formula, space group, case, theory, remark, ω_max(Γ) [cm-1]
BaPd(SeO3)2, C2/c, -, r2SCAN meta-GGA, without LO-TO splitting, 843
rhombohedral MnGa, No. 166, -, r2SCAN meta-GGA, without LO-TO splitting, 273
tetragonal Cs2AuCdI, No. 129, external pressure of 4 GPa, PET-OMat-S (machine-learned potential), without LO-TO splitting, 116
Sc2Cd, Cmcm, on the lattice of Sc2Zn, r2SCAN meta-GGA, without LO-TO splitting, 268